K5AgO2S in P4/mmm, F on O's site / r2SCAN+rVV10 with HSE06 band edges / zero phonon line (hole capture at charge 0) 2.06 eV / relaxation energy (hole capture at charge 0) 0.58 eV / mean phonon energy (hole capture at charge 0) 45 meV / lower bound on the Huang Rhys factor (hole capture at charge 0) 12.8 / classical barrier to nonradiative capture (hole capture at charge 0) 0.95 eV / emission peak if radiative (hole capture at charge 0) 1.48 eV
triclinic cesium lithium titanium oxide (Cs3LiTi7O16) in P1, Nb_{Ti} center, on the 1a site, fractional coordinates 0.28, 0.4, 0.37 / r2SCAN with HSE06 band edges / zero phonon line (hole capture at charge 0) 3.80 eV / relaxation energy (hole capture at charge 0) 0.92 eV / mean phonon energy (hole capture at charge 0) 77 meV / lower bound on the Huang Rhys factor (hole capture at charge 0) 12.0 / classical barrier to nonradiative capture (hole capture at charge 0) 2.26 eV / emission peak if radiative (hole capture at charge 0) 2.88 eV
orthorhombic lanthanum gallium oxide (La3GaO6) in Cmc21, V_{O} center, on the 8b lattice site at 0.16, 0.01, 0.27 / r2SCAN with HSE06 band edges (remark: further charges may be stable) / zero phonon line (hole capture at charge +1) 3.52 eV / relaxation energy (hole capture at charge +1) 0.90 eV / mean phonon energy (hole capture at charge +1) 42 meV / lower bound on the Huang Rhys factor (hole capture at charge +1) 21.4 / classical barrier to nonradiative capture (hole capture at charge +1) 1.91 eV / emission peak if radiative (hole capture at charge +1) 2.62 eV
trigonal ordered Ga0.5Al0.5N in P3m1, Cr_{Ga} center / r2SCAN with HSE06 band edges / zero phonon line (hole capture at charge 0) 2.69 eV / relaxation energy (hole capture at charge 0) 0.72 eV / mean phonon energy (hole capture at charge 0) 77 meV / lower bound on the Huang Rhys factor (hole capture at charge 0) 9.4 / classical barrier to nonradiative capture (hole capture at charge 0) 1.34 eV / emission peak if radiative (hole capture at charge 0) 1.97 eV
ScAl7N8 in Cm, Al on N's site, site 4b at 0.03 0.26 0.18 / DD-RSH-CAM (remark: further charges may be stable) / zero phonon line (hole capture at charge +2) 3.18 eV / relaxation energy (hole capture at charge +2) 0.77 eV / mean phonon energy (hole capture at charge +2) 71 meV / lower bound on the Huang Rhys factor (hole capture at charge +2) 10.8 / classical barrier to nonradiative capture (hole capture at charge +2) 1.90 eV / emission peak if radiative (hole capture at charge +2) 2.41 eV
orthorhombic calcium silicon nitride in Pbca, Si_{N} center, crystallographic site 8c, frac. coords. [0.15, 0.72, 0.04] / r2SCAN with HSE06 band edges (remark: further charges may be stable) / zero phonon line (hole capture at charge -1) 2.42 eV / relaxation energy (hole capture at charge -1) 0.72 eV / mean phonon energy (hole capture at charge -1) 66 meV / lower bound on the Huang Rhys factor (hole capture at charge -1) 11.0 / emission peak if radiative (hole capture at charge -1) 1.69 eV
monoclinic copper zinc silicon sulfide in Pc, Co_{Zn} center / r2SCAN with HSE06 band edges (remark: Its formation energy is below zero at every Fermi level, so either the crystal takes up this defect in bulk, or a competing phase that would limit it isn't listed) / zero phonon line (hole capture at charge -1) 1.95 eV / relaxation energy (hole capture at charge -1) 0.19 eV / mean phonon energy (hole capture at charge -1) 33 meV / lower bound on the Huang Rhys factor (hole capture at charge -1) 5.8 / classical barrier to nonradiative capture (hole capture at charge -1) 4.07 eV / emission peak if radiative (hole capture at charge -1) 1.76 eV
monoclinic P2Te2O9 in Cc, S_{O} center, on the 4a site, fractional coordinates 0.48, 0.11, 0.39 / r2SCAN with HSE06 band edges (remark: further charges may be stable) / zero phonon line (electron capture at charge +2) 3.02 eV / relaxation energy (electron capture at charge +2) 2.25 eV / mean phonon energy (electron capture at charge +2) 32 meV / lower bound on the Huang Rhys factor (electron capture at charge +2) 70.9 / classical barrier to nonradiative capture (electron capture at charge +2) 0.06 eV